We ran r2SCAN meta-GGA on monoclinic K2HgTiO4 [#5] and found that its shortest Ti–O bond length is 1.78 Å, its shortest Hg–O bond length is 2.04 Å and its shortest K–O bond length is 2.57 Å.
We ran r2SCAN meta-GGA on B1 LuN and found that its wavenumber of the highest-lying longitudinal polar phonon is 545 1/cm.
We ran r2SCAN meta-GGA on interstitial N next to interstitial O in 4H-SiC [P63mc] (remark: N_i–O_i can rearrange into a lower defect; the host may rearrange around N_i–O_i(+1); N_i can rearrange into a lower defect) and found that its complex binding energy for (N_{i}–O_{i})[+1] formed from N_{i}[+1] + O_{i}[0] (> 0 is attractive) is 1.94 eV.
When cubic RbKHgTe [#216] is calculated with DFT (PBEsol), the theoretical smallest valence-to-conduction band gap at the same k-point is 1.856 eV.
When NbV2Pd9 [P4/mmm] is calculated with r2SCAN meta-GGA, the Nb 4d PDOS per atom integrated over occupied states is 4.0, the DOS-weighted average of E − EF over occupied Nb 4d states is -3.47 eV, the V 3d PDOS per atom integrated over occupied states is 3.6, the DOS-weighted average of E − EF over occupied V 3d states is -1.94 eV, the Pd 4d PDOS per atom integrated over occupied states is 9.3 and the DOS-weighted average of E − EF over occupied Pd 4d states is -3.37 eV.
We ran r²SCAN+rVV10 on a self-trapped electron in AcBi3S6 [P21/m] (remark: no self-trapped carrier was found) and found that its polaron self-trapping energy is 0.00 eV.
When trigonal RaBi2O6 [#162] is calculated with HSE06 hybrid DFT, the E_form is -1.3 eV atom⁻¹.
When tetragonal Cs2MoI5Br [#107] is calculated with r²SCAN+U+rVV10, the total magnetic moment per atom is 0.0 Bohr magnetons per atom.
When the (110) surface of Fe2HfF8 [I-42m] (7.0 Å film) is calculated with HSE06 hybrid DFT, the specific surface energy is 0.5 J/m^2.
When Au-197 Mossbauer data on cubic YNi4Au [#216] is calculated with r2SCAN meta-GGA, the gold quadrupole splitting Δ is 0.00 mm/s.
When NaLi3Si6 [Pnma] is calculated with r2SCAN meta-GGA, the electron band mass is 0.88 mₑ.
We ran r²SCAN+U on orthorhombic MnSO4 [#62] and found that its slope of Eg versus pressure is 16.1 meV/GPa, its theoretical hydrostatic deformation potential of the gap (dE_g/dlnV) is -1.08 eV, its theoretical volume deformation potential of the minimum direct band gap is -1.05 eV, its slope of ln(magnetic moment) vs. ln(volume) is 0.06 and its K is 66.8 GPa.
When rhombohedral Li2AgGe [#166] is calculated with r2SCAN meta-GGA, the bulk modulus B0 is 57 GPa.
We ran optB86b-vdW on tetragonal W3Si2 [#127] (biaxially strained by +1% in the (001) plane) and found that its average DOS within approximately ±0.2 eV of the Fermi level is 0.523 states/eV per atom.
We ran r²SCAN+rVV10 on a film of Co2Al9(101) on Bi2Se3(0001) and found that its shortest interatomic distance across the interface is 2.34 Å.
When orthorhombic ZnSnSiO5 [#62] is calculated with r²SCAN+rVV10, the crystal density is 4.92 g/cm^3, the E_hull (compound itself excluded from the hull) is 81 meV/atom and the cohesive energy is 5.25 eV atom⁻¹.
When hexagonal Au2InBi2 [#194] is calculated with r²SCAN+rVV10, the N(EF) with SOC is 0.44 per eV per atom.
We ran HSE06 hybrid DFT on orthorhombic La2NiAs [#62] and found that its average DOS within approximately ±0.4 eV of the Fermi level is 0.578 states/eV per atom.
We ran r2SCAN meta-GGA on tetragonal LaNiPdGa2 [#129] and found that its lightness (L*) is 80, its CIELAB a* is 2, its b* coordinate in CIELAB colour space is 8 and its C*ab is 8.
When orthorhombic Pd2CuZn2Al [#26] is calculated with r²SCAN, from the Fermi surface, the mean free-carrier plasma frequency ωpl is 7.01 eV.
When the (021) surface plane of monoclinic BaAs2O6 [#15] (3 O termination above O, from the bulk band edges) is calculated with r2SCAN meta-GGA, the surface ionisation energy is 7.6 eV.
We ran r2SCAN meta-GGA on monoclinic Sm3O3(AsO4) [#14] (temperature: 300) and found that its lattice contribution to the c-axis thermal conductivity at 300 K from Boltzmann transport theory at the r2SCAN level is 3.42 W/mK.
We ran r²SCAN+rVV10 on the (010) surface of TbTe3 [Cmcm] (ending in 2 Te over Tb) and found that its perpendicular relaxation of the outermost tellurium atoms away from the slab's central plane is 0.02 Å.
We ran HSEsol on trigonal La3As2Sb [#164] and found that its lowest optical-branch frequency at the BZ center (negative for an imaginary mode) is 79.35 1/cm.
When orthorhombic Rb2Ga2P2S9 [#31] is calculated with r²SCAN and r²SCAN+rVV10, the maximum Pockels coefficient r_max is 2.23 pm/V, the (n³r)_max is 17.5 pm/V and the highest n³r normalized by the relative permittivity in the field direction is 2.81 pm/V.
When tetragonal Mg3WPd12 [#123] is calculated with EAM (force field), the bulk modulus B0 is 129 GPa.
When NdFeO3 perovskite is calculated with r²SCAN+U, the root-mean-square displacement of Nd along one axis at 298 K is 0.069 Å, the root-mean-square displacement of Fe along one axis at 298 K is 0.062 Å and the root-mean-square displacement of O along one axis at 298 K is 0.077 Å.
We ran PET-MAD-S 1.6 (machine-learned potential) on tetragonal PbHgZnTe3 [#107] (under 3 GPa) and found that its average volume per atom is 28 Å3/atom.
We ran Stillinger-Weber (force field) on orthorhombic CdZn3Se3Te [#25] and found that its lowest optical-branch frequency at the BZ center (negative for an imaginary mode) is 62.38 1/cm.
We ran r2SCAN meta-GGA on Er3NiAl3Ge2 [P-62m] and found that its electronic density of states at the Fermi level N(EF) is 0.42 per eV per atom.
When monoclinic TiAl2 [#11] is calculated with r2SCAN meta-GGA, the EPC constant λ is 0.467 and the electron mean free path at 300 K is 4.888 nm.
When cubic Cs2Pt [#225] is calculated with LAK, the E_form is -0.4 eV atom⁻¹.